DFT results

Mo6WTa2 (C2/m), +1% axial strain in the [001] direction by r2SCAN -> volume per atom 16.2 Å^3/atom
YAu2Ga2 (P4/nmm) by r2SCAN -> avg. Bader vol. (Y) 16.7 Å^3, avg. Bader vol. (Au) 25.1 Å^3, avg. Bader vol. (Ga) 15.4 Å^3
Au2BaGeSe4 (I222) by r2SCAN -> lowest optical-branch frequency at the BZ center (negative for an imaginary mode) 28.81 cm⁻¹, lattice thermal conductivity (κxx + κyy + κzz)/3 at 300 K 0.809 W/m·K, κl,avg (300 K, no isotope scattering) 0.815 W/m·K
Cs2Hg2ThI6 (C2/m) by r2SCAN+rVV10 -> theoretical smallest direct gap including spin–orbit coupling (SOC) 2.64 eV
Mn2CoN2 (I4/mmm) by r2SCAN+SOC -> orbital moment of Co for c-axis magnetisation 0.065 Bohr magnetons, Co orbital moment for magnetization along the a axis 0.054 Bohr magnetons, N orbital moment for magnetization along the a axis 0.001 Bohr magnetons
CaHf2Zn9 (R-3m) by r2SCAN -> enthalpy of formation -0.27 eV atom⁻¹
RhIrSi2 (P2_1/m), ε_biax = +0.5% in the (010) plane by SCAN (remark: doubtful: the average over energy may be far from the value at the Fermi level itself, and can even change the other way) -> electronic density of states near the Fermi level (within about 0.2 eV) 0.309 states/eV per atom
SrBaAs2 (P-62m) by r2SCAN+rVV10 -> ΔE_hull 3 meV/atom, cohesive energy of the solid 3.87 eV atom⁻¹, density 4.69 g/cm^3
MgCoCr4O8 (F-43m) by r2SCAN+U -> shear modulus G 76.4 GPa, Young's modulus 202 GPa, Poisson ratio (ν) 0.32, density 4.79 g/cm^3, bulk modulus under hydrostatic loading 192 GPa, universal anisotropy index A^U 0.40
Co2MnW (Fm-3m) by r2SCAN -> shortest Mn–Co distance 2.54 angstrom, shortest W–Co distance 2.54 angstrom
Pt2Y5Sb (I4/mcm) by r2SCAN -> ρλ figure of merit along the worst transport axis 35.4 ×10⁻¹⁶ Ω m²
AlSc2N3 (Immm), pressure: 4 GPa by SCAN0 -> theoretical Eg 2.52 eV